Computed values

## Hf2PdCu (Amm2)
PBE results
net magnetic moment: 0.00 μB per formula unit

## Na2CuNiO4 (P-1, no. 2)
r2SCAN+U results
total magnetic moment per formula unit: 0.00 μB